First-principles data

triclinic protactinium bromide PaBr₃ [P-1] was studied in r2SCAN+rVV10 shifted to the HSE06 gap, where its static refractive index n(0) equals 2.28, its ε_∞ equals 5.18, its n(589 nm) equals 1.98, its long-wavelength refractive-index anisotropy equals 0.461, its birefringence at 589 nm equals 0.451 and its threshold energy for direct absorption of 1 per micrometer equals 1.09 eV. Within r2SCAN+rVV10 shifted to the HSE06 gap, monoclinic potassium lithium silver bromide KLiAgBr₃ [P2₁/m] is found to have a static refractive index n(0) of 1.81, an ε_∞ of 3.28, a n(589 nm) of 1.85, a long-wavelength refractive-index anisotropy of 0.029, a birefringence at 589 nm of 0.032 and an Abbe's number of 30. LaZnInSe3 [Cmcm] was studied in r2SCAN+rVV10 shifted to the HSE06 gap, where its static refractive index n(0) equals 2.74, its ε_∞ equals 7.49, its n(589 nm) equals 3.09, its long-wavelength refractive-index anisotropy equals 0.132, its birefringence at 589 nm equals 0.255 and its threshold energy for direct absorption of 1 per micrometer equals 2.17 eV. Mg2HgF6 [P-31m] was studied in r2SCAN shifted to the HSE06 gap, where its static refractive index n(0) equals 1.50, its ε_∞ equals 2.24, its n(589 nm) equals 1.51, its long-wavelength refractive-index anisotropy equals 0.002, its birefringence at 589 nm equals 0.002 and its Abbe's number equals 60. Within r2SCAN shifted to the HSE06 gap, cubic Rb₂SiF₆ [Fm-3m] is found to have a static refractive index n(0) of 1.38, an ε_∞ of 1.91, a n(589 nm) of 1.39, an Abbe's number of 130, a threshold energy for direct absorption of 1 per micrometer of 10.23 eV and a calculated onset energy in excess of the band gap E_g of 0.66 eV. Experiment gives Rb2SiF6 (Fm-3m) a refractive index of 1.3534 (at 589 nm). Within r2SCAN shifted to the HSE06 gap, Cs2RbCoH6 [Fm-3m] is found to have a static refractive index n(0) of 1.78, an ε_∞ of 3.17, a n(589 nm) of 1.81, an Abbe's number of 33, a threshold energy for direct absorption of 1 per micrometer of 5.30 eV and a calculated onset energy in excess of the band gap E_g of 1.07 eV. Within r2SCAN shifted to the HSE06 gap, rhombohedral Ag₆TeO₆ [R-3] is found to have a static refractive index n(0) of 2.36, an ε_∞ of 5.57, a n(589 nm) of 2.59, a long-wavelength refractive-index anisotropy of 0.039, a birefringence at 589 nm of 0.002 and a threshold energy for direct absorption of 1 per micrometer of 2.06 eV. Within r2SCAN+rVV10 shifted to the HSE06 gap, rhombohedral bismuth selenide Bi₂Se₃ [R-3c] is found to have a static refractive index n(0) of 3.90, an ε_∞ of 15.2, a n(589 nm) of 5.62, a long-wavelength refractive-index anisotropy of 0.026, a birefringence at 589 nm of 0.493 and a threshold energy for direct absorption of 1 per micrometer of 1.39 eV. As measured, Bi2Se3 (R-3m) has an electronic permittivity of 29 (in the basal plane, 298 K, free-carrier (Drude) part separated, infrared reflectance oscillator fit). monoclinic ordered Ba₀.₅Sr₀.₅AgH₃ [C2/c] was studied in r2SCAN shifted to the HSE06 gap, where its static refractive index n(0) equals 2.33, its ε_∞ equals 5.43, its n(589 nm) equals 2.58, its long-wavelength refractive-index anisotropy equals 0.185, its birefringence at 589 nm equals 0.600 and its threshold energy for direct absorption of 1 per micrometer equals 1.50 eV. Within r2SCAN+rVV10 shifted to the HSE06 gap, monoclinic C₁₂H₁₄B₂F₈N₂ [P2₁/c] is found to have a static refractive index n(0) of 1.69, an ε_∞ of 2.84, a n(589 nm) of 1.74, a long-wavelength refractive-index anisotropy of 0.065, a birefringence at 589 nm of 0.070 and an Abbe's number of 17. Within r2SCAN+rVV10 shifted to the HSE06 gap, trigonal calcium protactinium sulfide CaPa₂S₆ [P-31m] is found to have a static refractive index n(0) of 2.45, an ε_∞ of 5.99, a n(589 nm) of 2.65, a long-wavelength refractive-index anisotropy of 0.212, a birefringence at 589 nm of 0.280 and an Abbe's number of 8.0. AcCuOS [P4/nmm] was studied in r2SCAN shifted to the HSE06 gap, where its static refractive index n(0) equals 2.41, its ε_∞ equals 5.82, its n(589 nm) equals 2.53, its long-wavelength refractive-index anisotropy equals 0.117, its birefringence at 589 nm equals 0.163 and its Abbe's number equals 14. elpasolite-type K₂LiFeF₆ [Fm-3m] was studied in r2SCAN+U shifted to the HSE06 gap, where its static refractive index n(0) equals 1.49, its ε_∞ equals 2.22, its n(589 nm) equals 1.50, its Abbe's number equals 59, its threshold energy for direct absorption of 1 per micrometer equals 5.39 eV and its calculated onset energy in excess of the band gap E_g equals 0.27 eV. monoclinic C₁₂H₂₀N₆O₈S₂Zn [C2/m] was studied in r2SCAN+rVV10 shifted to the HSE06 gap, where its static refractive index n(0) equals 1.80, its ε_∞ equals 3.23, its n(589 nm) equals 1.88, its long-wavelength refractive-index anisotropy equals 0.608, its birefringence at 589 nm equals 0.752 and its threshold energy for direct absorption of 1 per micrometer equals 3.04 eV. orthorhombic BaAgScSe₂S [Cmcm] was studied in r2SCAN shifted to the HSE06 gap, where its static refractive index n(0) equals 2.62, its ε_∞ equals 6.86, its n(589 nm) equals 2.90, its long-wavelength refractive-index anisotropy equals 0.103, its birefringence at 589 nm equals 0.228 and its threshold energy for direct absorption of 1 per micrometer equals 2.21 eV. Within r2SCAN+U shifted to the HSE06 gap, monoclinic cesium vanadium fluoride CsVF₄ [P2/c] is found to have a static refractive index n(0) of 1.54, an ε_∞ of 2.38, a n(589 nm) of 1.56, a long-wavelength refractive-index anisotropy of 0.047, a birefringence at 589 nm of 0.049 and an Abbe's number of 64. Within r2SCAN shifted to the HSE06 gap+SOC, monoclinic potassium lithium bismuth sulfide KLi₂Bi₃S₆ [C2/m] is found to have a static refractive index n(0) of 2.95, an ε_∞ of 8.73, a n(589 nm) of 3.60, a long-wavelength refractive-index anisotropy of 0.309, a birefringence at 589 nm of 0.702 and a threshold energy for direct absorption of 1 per micrometer of 1.72 eV. Within r2SCAN shifted to the HSE06 gap, triclinic CsAgTeF₆ [P1] is found to have a static refractive index n(0) of 1.57, an ε_∞ of 2.46, a n(589 nm) of 1.59, a long-wavelength refractive-index anisotropy of 0.068, a birefringence at 589 nm of 0.074 and an Abbe's number of 46. monoclinic CuAuSe₂S₂ [P2₁/m] was studied in r2SCAN shifted to the HSE06 gap, where its static refractive index n(0) equals 3.49, its ε_∞ equals 12.2, its n(589 nm) equals 4.48, its long-wavelength refractive-index anisotropy equals 0.466, its birefringence at 589 nm equals 1.463 and its threshold energy for direct absorption of 1 per micrometer equals 1.47 eV. Within r2SCAN+rVV10 shifted to the HSE06 gap, tetragonal Rb₂CdGeTe₄ [I-42m] is found to have a static refractive index n(0) of 2.59, an ε_∞ of 6.69, a n(589 nm) of 3.05, a long-wavelength refractive-index anisotropy of 0.279, a birefringence at 589 nm of 0.387 and a threshold energy for direct absorption of 1 per micrometer of 1.98 eV. rhombohedral holmium thulium nitride Ho₃Tm₅N₈ [R-3m] was studied in r2SCAN shifted to the HSE06 gap, where its static refractive index n(0) equals 2.98, its ε_∞ equals 8.85, its n(589 nm) equals 3.00, its long-wavelength refractive-index anisotropy equals 0.001, its birefringence at 589 nm equals 0.002 and its threshold energy for direct absorption of 1 per micrometer equals 1.36 eV. triclinic C₈H₇N₃O₃S [P-1] was studied in r2SCAN+rVV10 shifted to the HSE06 gap, where its static refractive index n(0) equals 1.79, its ε_∞ equals 3.19, its n(589 nm) equals 1.83, its long-wavelength refractive-index anisotropy equals 0.322, its birefringence at 589 nm equals 0.362 and its Abbe's number equals 23. Cs2NaIrF6 [R-3m] was studied in r2SCAN shifted to the HSE06 gap, where its static refractive index n(0) equals 1.57, its ε_∞ equals 2.45, its n(589 nm) equals 1.58, its long-wavelength refractive-index anisotropy equals 0.003, its birefringence at 589 nm equals 0.004 and its Abbe's number equals 74. Within r2SCAN shifted to the HSE06 gap, monoclinic lithium cadmium plutonium oxide LiCdPuO₅ [C2/c] is found to have a static refractive index n(0) of 2.16, an ε_∞ of 4.68, a n(589 nm) of 2.30, a long-wavelength refractive-index anisotropy of 0.052, a birefringence at 589 nm of 0.053 and an Abbe's number of 9.2.